Zr12ZnIn3 (P4/mmm)
functional: DFT (r2SCAN)
first-neighbor distance r(Zr–Zn): 3.07 Å
smallest zirconium–zirconium separation d_min: 3.07 Å
first-neighbor distance r(Zr–In): 3.14 Å

Sr₃ZnBi (C2/m)
functional: r²SCAN+rVV10
smallest zinc–zinc separation d_min: 2.64 Å
first-neighbor distance r(Sr–Zn): 3.10 Å
first-neighbor distance r(Sr–Bi): 3.40 Å